DFT results

r²SCAN gives Sr2LaF8 (space group No. 71) a distance to the valence top of the other spin of 0.11 eV.